* CaIn2O4 [Cmcm, orthorhombic]: SevenNet-l3i5+D3(BJ) (machine-learned potential) unit-cell volume 359.6 Å³, number of atoms in the cell 28